DFT results

r²SCAN predicts that Ag3Ge5P6 in I-43m, No. 217 has a position of the strongest Raman peak of 123 1/cm, a percentage of the total Raman spectral area in the strongest line of 34, a Raman scattering efficiency of the most intense mode of 14000 ×10⁻⁹ per cm per sr, a total Raman scattering efficiency S of 40000 ×10⁻⁹ per cm per sr and an average electronic dielectric constant of 15.73.

rev-vdW-DF2 predicts that NbOI2 in C2/m, No. 12 (remark: doubtful) has an electron effective mass m* of 0.49 m_e.

r²SCAN predicts that the (01-15) surface of AuInO2 in R-3m (ending in half a plane of Au over O) has a surface energy of 1.0 J m⁻².

r²SCAN predicts that FrCaH3 in Pm-3m, No. 221 (at 300 K) has a median phonon mean free path for heat conduction of 18 nm, a median group velocity of heat-carrying phonons of 2.1 km/s and a κ-weighted median phonon relaxation time of 21 ps.

PET-OMAD-S (machine-learned potential) gives La2RhPtGa6 in Amm2, No. 38 a cell volume per atom of 19 Å³ per atom.

r²SCAN+U gives CdNpVO6 in C2/c, No. 15 a V–O nearest-neighbor distance of 1.71 Å, a Np–O nearest-neighbor distance of 1.85 Å and a Cd–O nearest-neighbor distance of 2.20 Å.

r²SCAN+rVV10 gives the (110) surface of OF2 in Imm2 a surface energy of 0.1 J m⁻².

r²SCAN + SOC gives NaMgVCl6 in P-31c, No. 163 a net spin magnetization of 0.11 T.

HSE gives TbCuSnS3 in P21/m, No. 11 (remark: 4f levels left out) a calculated minimum direct band gap of 2.22 eV, a calculated fundamental gap including spin–orbit effects of 1.99 eV and a calculated smallest direct gap including spin–orbit coupling (SOC) of 2.20 eV.

r²SCAN+rVV10 with HSE06 band edges predicts that CdI2 on PtO2 has a conduction band offset ΔE_c (positive if lower in the bottom layer) of 1.16 eV.

r²SCAN with HSE06 band edges gives the B_Ge defect in Sr3Ge2B6O16 in P-1, No. 2 (in the growth that favours it most) (remark: further charges may be stable) a defect formation energy ΔH_D,q (q = +1, E_F = E_V) of 1.52 eV and a defect formation energy ΔH_D,q (q = -1, E_F = E_V) of 3.24 eV.

r²SCAN+rVV10 gives C8F8 in I41/a, No. 88 an energy above the convex hull of 330 meV per atom, a cohesive energy of 5.24 eV atom⁻¹ and a ρ_calc of 2.18 g/cm³. When C8F8 (phase not stated) is measured, the density is 2.7 g/cm³.